Computed values

Calculations on Mg2Cu2Si3 (C2/m) with DFT-PBEsol yield a volume of the unit cell of 210.3 Å³ and a number of formula units Z of 2.